Computed values

compound  space group  system  theory  magnetization M [μB per atom]
Ni2Mn3O8  No. 12  -  DFT-HSE06  0.38
K2FeGe3Se8  P21  -  HSEsol  0.00
CuRhF6  R-3  -  DFT-r2SCAN  0.25
Fe2PdPt4Cu  No. 99  -  DFT-r2SCAN  0.96
Hf6Rh7As3Te4  No. 146  -  DFT-r2SCAN  0.00
MnGeO  No. 44  -  DFT-r2SCAN  0.00
YSc2Fe  No. 11  -  DFT-r2SCAN  0.00
Rb3Cd2FeCl9  No. 12  -  r2SCAN+U+rVV10  0.00
BaMnIrO6  No. 149  -  r2SCAN+U  0.00
La2YO3  P-3m1  -  r2SCAN+rVV10  0.00
Cu2GeO3  No. 38  -  DFT-HSE06  0.00
MnFe4Pd2Ni  No. 123  uniaxial [100] strain of +2.4%  DFT (LDA)  1.98
cadmium fluoride  No. 136  -  DFT-r2SCAN  0.00
Mg4Re2Te3O20  No. 147  -  r2SCAN+rVV10  0.00
ScTiCo2  No. 123  -  DFT-r2SCAN  0.28
ordered Zr0.5Ti0.5O2  No. 63  -  DFT-r2SCAN  0.00